DFT results

When Pr2NdSi2 (201) (space group P4/mbm) is calculated with r2SCAN, the γ_surf is 1.03 J/m^2.